monoclinic Cl8GeY2 [C2/m, #12] was studied in HSE06, where its calculated least direct gap equals 4.07 eV and its calculated band gap with spin-orbit coupling equals 3.79 eV.